{"formula": "sulvanite-type copper tantalum telluride", "case": "temperature: 300, mass of: Cu, mass: 16.0", "xc": "Boltzmann equation in r2SCAN, with Cu's mass set to 16", "κ_l,avg (300 K, BTE, r2SCAN, mass of one element modified) [W m-1 K-1]": 9.00, "maximum directional κ_L at 300 K from the r2SCAN phonon Boltzmann transport equation with one element's mass modified [W m-1 K-1]": 9.00, "lattice thermal conductivity along the least conductive direction at 300 K (BTE, r2SCAN, one element's atomic mass modified) [W m-1 K-1]": 9.00, "κ_L,max/κ_L,min at 300 K (r²SCAN, BTE, mass of one element modified)": 1.00, "r2SCAN BTE isotope-pure κ_ph at T = 300 K, averaged over directions, with one element assigned a different mass [W m-1 K-1]": 9.39, "mean fractional linewidth ⟨Γ/ω⟩ at T = 300 K from the phonon BTE (r2SCAN, one element assigned a different mass) [%]": 0.92}
{"formula": "double perovskite LiLa2NbO6", "case": "temperature: 300, mass of: Li, mass: 1.0", "xc": "Boltzmann equation in r2SCAN, with Li's mass set to 1", "κ_l,avg (300 K, BTE, r2SCAN, mass of one element modified) [W m-1 K-1]": 2.45, "maximum directional κ_L at 300 K from the r2SCAN phonon Boltzmann transport equation with one element's mass modified [W m-1 K-1]": 2.83, "lattice thermal conductivity along the least conductive direction at 300 K (BTE, r2SCAN, one element's atomic mass modified) [W m-1 K-1]": 1.91, "κ_L,max/κ_L,min at 300 K (r²SCAN, BTE, mass of one element modified)": 1.48, "r2SCAN BTE isotope-pure κ_ph at T = 300 K, averaged over directions, with one element assigned a different mass [W m-1 K-1]": 2.45, "mean fractional linewidth ⟨Γ/ω⟩ at T = 300 K from the phonon BTE (r2SCAN, one element assigned a different mass) [%]": 4.80}
{"formula": "SrAl(BO3)F2", "sg": "P-62c", "case": "temperature: 300, mass of: Sr, mass: 137.3", "xc": "Boltzmann equation in r2SCAN, with Sr's mass set to 137.3", "κ_l,avg (300 K, BTE, r2SCAN, mass of one element modified) [W m-1 K-1]": 1.75, "maximum directional κ_L at 300 K from the r2SCAN phonon Boltzmann transport equation with one element's mass modified [W m-1 K-1]": 1.90, "lattice thermal conductivity along the least conductive direction at 300 K (BTE, r2SCAN, one element's atomic mass modified) [W m-1 K-1]": 1.43, "κ_L,max/κ_L,min at 300 K (r²SCAN, BTE, mass of one element modified)": 1.33, "r2SCAN BTE isotope-pure κ_ph at T = 300 K, averaged over directions, with one element assigned a different mass [W m-1 K-1]": 1.79, "mean fractional linewidth ⟨Γ/ω⟩ at T = 300 K from the phonon BTE (r2SCAN, one element assigned a different mass) [%]": 4.73}
{"formula": "LiMoO2", "sg": "P-1", "case": "temperature: 300, mass of: Li, mass: 23.0", "xc": "Boltzmann equation in r2SCAN, with Li's mass set to 23", "κ_l,avg (300 K, BTE, r2SCAN, mass of one element modified) [W m-1 K-1]": 3.45, "r2SCAN BTE isotope-pure κ_ph at T = 300 K, averaged over directions, with one element assigned a different mass [W m-1 K-1]": 3.59, "mean fractional linewidth ⟨Γ/ω⟩ at T = 300 K from the phonon BTE (r2SCAN, one element assigned a different mass) [%]": 3.75, "off-diagonal share of the phonon thermal conductivity at 300 K from r2SCAN Boltzmann transport with one atomic species assigned a different mass [%]": 14.51, "Γ_4ph/Γ_total of heat-carrying phonons at 300 K (r2SCAN, BTE, mass of one element changed) [%]": 34.7, "phonon mean free path at 50% cumulative lattice thermal conductivity at 300 K (BTE, r2SCAN, one element's mass changed) [nm]": 7.1}
{"formula": "HgInAsSe", "sg": "R3m", "case": "temperature: 300, mass of: Hg, mass: 114.8", "xc": "Boltzmann equation in r2SCAN+rVV10, with Hg's mass set to 114.8", "remark": "without scattering by electrons", "κ_l,avg (300 K, BTE, r2SCAN, mass of one element modified) [W m-1 K-1]": 1.71, "maximum directional κ_L at 300 K from the r2SCAN phonon Boltzmann transport equation with one element's mass modified [W m-1 K-1]": 1.86, "lattice thermal conductivity along the least conductive direction at 300 K (BTE, r2SCAN, one element's atomic mass modified) [W m-1 K-1]": 1.41, "κ_L,max/κ_L,min at 300 K (r²SCAN, BTE, mass of one element modified)": 1.32, "r2SCAN BTE isotope-pure κ_ph at T = 300 K, averaged over directions, with one element assigned a different mass [W m-1 K-1]": 1.71, "a-axis lattice thermal conductivity κ_lat at 300 K with mass substitution on one element (r2SCAN, phonon BTE) [W m-1 K-1]": 1.86}